{"formula": "VOCl2Br", "sg": "No. 12", "xc": "HSE06+D3(BJ)", "theoretical VBM–CBM gap [eV]": 1.95}
{"formula": "hexagonal Zn(0001)/cubic ScNiBi(110) Schottky contact", "xc": "r²SCAN+rVV10 with HSE06 band edges", "remark": "this method failed a lab check: a barrier's change between two metals on one substrate", "n-type Schottky barrier height [eV]": 0.24, "p-type Schottky barrier height [eV]": -0.03}
{"formula": "AmBO3", "sg": "Pnma", "xc": "r²SCAN shifted to the HSE06 gap", "long-wavelength refractive index": 1.92, "ε_∞": 3.70, "589 nm refractive index": 1.97, "optical birefringence (λ → ∞)": 0.155, "birefringence (λ = 589 nm)": 0.198, "V_d": 23}
{"formula": "Pd3AuAl2", "sg": "No. 11", "xc": "DFT-r2SCAN", "remark": "metallic, and in good metals electrons carry most of the heat", "Pugh's ratio B/G": 2.87, "longitudinal speed of sound [km s⁻¹]": 4.82, "transverse sound velocity [km s⁻¹]": 2.35, "average elastic wave velocity v_m [km s⁻¹]": 2.64, "T_Debye [K]": 320, "minimal lattice thermal conductivity (k_min) [W m⁻¹ K⁻¹]": 0.88}
{"formula": "Sr2PO3N", "sg": "Pnma", "case": "interstitial H", "xc": "r²SCAN with HSE06 band edges", "(−/+) defect level above the top of the valence band [eV]": 3.41, "(−/+) defect level below the bottom of the conduction band [eV]": 1.84}
{"formula": "La2Pt4ZnAg3", "sg": "No. 21", "case": "biaxially strained by +2% in the (100) plane, cell otherwise fixed", "xc": "DFT-HSE06", "theoretical VBM–CBM gap [eV]": 0.00}
{"formula": "MnFeBr6", "sg": "No. 15", "xc": "r²SCAN+U+rVV10", "total magnetic moment per atom [μB per atom]": 0.00}
{"formula": "Ba3Al2UO8", "sg": "P-3m1", "xc": "r²SCAN+U", "total magnetic moment per atom [μB per atom]": 0.14}
{"formula": "Cu3Co3Te2O12", "sg": "No. 199", "xc": "r²SCAN+U", "absolute value of eQV_zz/h at the cobalt nucleus [MHz]": 114, "highest-frequency Co NQR line [MHz]": 24.2, "electric field gradient (EFG) V_zz at tellurium nuclei [×10²¹ V/m²]": 1.82, "Te quadrupolar asymmetry parameter η_Q": 0.07}
{"formula": "Cu2MnTe2", "sg": "No. 216", "xc": "r²SCAN shifted to the HSE06 gap", "long-wavelength refractive index": 3.38, "ε_∞": 11.4, "589 nm refractive index": 3.81, "direct absorption edge (α = 1 μm⁻¹) [eV]": 1.55, "theoretical offset of the absorption onset above the band gap [eV]": 0.03, "direct absorption edge (α = 10 μm⁻¹) [eV]": 1.79}
{"formula": "trigonal Nd2O3(0001) grown on tetragonal ZrSiO4(100), fit 2", "xc": "r²SCAN+rVV10", "work per unit area to separate the interface into two free surfaces [J/m²]": 2.11, "d_min (film–substrate) [Å]": 1.99, "interface dipole Δ [eV]": -1.34}
{"formula": "Gd3CBr5", "sg": "No. 2", "xc": "r²SCAN+rVV10", "VB1–VB2 splitting in the spin channel of the VBM [eV]": 1.26}
{"formula": "In2S3", "sg": "Cc", "xc": "r²SCAN+rVV10", "m*_DOS (electrons) [mₑ]": 0.22, "conduction band effective density of states N_c at 300 K [cm^-3]": 2.6e+18, "energy difference between the first and second conduction bands [eV]": 1.14, "effective mass of a hole (m*_h) [mₑ]": 1.2, "DOS effective mass m*_DOS (holes) [mₑ]": 2.0, "effective density of states for holes at T = 300 K [cm^-3]": 7.3e+19}
{"formula": "NiAu5Ga4", "sg": "No. 12", "xc": "DFT-r2SCAN", "theoretical VBM–CBM gap [eV]": 0.00}
{"formula": "Ti2Ta4Nb5", "sg": "No. 2", "xc": "DFT-r2SCAN", "electric field gradient (EFG) V_zz at titanium nuclei [×10²¹ V/m²]": -1.40, "Ti quadrupolar asymmetry parameter η_Q": 0.76, "absolute value of eQV_zz/h at the titanium nucleus [MHz]": 8.38, "highest-frequency Ti NQR line [MHz]": 1.69}
{"formula": "AlTe2Br4", "sg": "No. 139", "case": "carriers: electrons", "xc": "DFT-HSE06", "HSE06 electron effective mass along the lightest direction [mₑ]": 0.63, "assured HSE06 electron DOS effective mass [mₑ]": 2.49, "N_v*K* (electrons, HSE06)": 4.3, "assured electron complexity factor (HSE06)": 4.3, "HSE06 minimum direct CB1–CB2 splitting near the CBM [eV]": 0.64, "minimum vertical separation between the two lowest conduction bands near the CBM (HSE06, up to 5 eV) [eV]": 0.64}
{"formula": "Nb5Ru6Pt", "sg": "Immm", "xc": "DFT-r2SCAN", "Fermi-level density of states g(E_F) in the presence of SOC [per eV per atom]": 0.66, "cohesive energy with SOC [eV/atom]": 6.44}
{"formula": "CoAg2Cu2", "sg": "I4/mmm", "xc": "DFT (LDA)", "minimum optical phonon frequency ω_min at the Γ point (imaginary modes negative) [cm-1]": 89.30}
{"formula": "Sr6Al7O16F", "sg": "No. 122", "case": "N_O center, 16e site (0.04, 0.2, 0.73)", "xc": "DFT-HSE06", "(0/+) defect level above the top of the valence band [eV]": 1.18, "(0/+) defect level below the bottom of the conduction band [eV]": 4.08, "(−/0) defect level above the top of the valence band [eV]": 2.74, "(−/0) defect level below the bottom of the conduction band [eV]": 2.52}
{"formula": "LaMg2Ge2", "sg": "No. 139", "xc": "DFT-r2SCAN", "number of electrons in occupied 5d states per La atom": 2.3, "occupied La 5d band centre relative to E_F [eV]": -2.12, "number of electrons in occupied 4f states per La atom": 0.2, "occupied La 4f band centre relative to E_F [eV]": -1.37, "number of electrons in occupied 4s states per Ge atom": 1.5, "occupied Ge 4s band centre relative to E_F [eV]": -8.62}
{"formula": "Sr2PtZn", "sg": "Amm2", "xc": "DFT-r2SCAN", "formation enthalpy [eV/atom]": -0.63}
{"formula": "VPd15Sn4", "sg": "No. 123", "xc": "DFT-r2SCAN", "unsigned on-site spin magnetic moment (V, w/ SOC) [μB]": 1.67}
{"formula": "Ti8VBi2", "sg": "No. 12", "xc": "DFT-r2SCAN", "maximum ρλ over the transport axes [×10⁻¹⁶ Ω m²]": 58.9}
{"formula": "YGeSe", "sg": "No. 129", "xc": "DFT-r2SCAN", "unscreened Drude plasma frequency ħω_p [eV]": 5.33, "smallest principal Drude plasma energy ħω_p [eV]": 0.93, "lowest plasmon frequency [eV]": 17.03, "localized surface plasmon resonance quality factor −ε_1/ε_2 at 633 nm": 0.36, "opaque-surface solar absorptance α_sol [%]": 47}